formula	space group	system	method	result
Ag2TeS3	Cc	temperature: 300	Boltzmann equation in PET-MAD, on a structure that the potential relaxed and DFT didn't	phonon ⟨Γ/ω⟩ at room temperature (MLIP, BTE) 13.42 %
Gd2H4S	R-3m	temperature: 300	Boltzmann equation in PET-OMat, on a structure that the potential relaxed and DFT didn't	phonon ⟨Γ/ω⟩ at room temperature (MLIP, BTE) 1.33 %; κ_C/(κ_P + κ_C) at room temperature (phonon BTE, ML potential) 0.63 %; proportion of heat-carrying phonon scattering due to 4-phonon interactions at room temperature (Peierls-Boltzmann equation, machine-learning force field) 5.1 %; MLIP-BTE mean free path Λ_50 at 50% thermal conductivity accumulation at room temperature 43.1 nm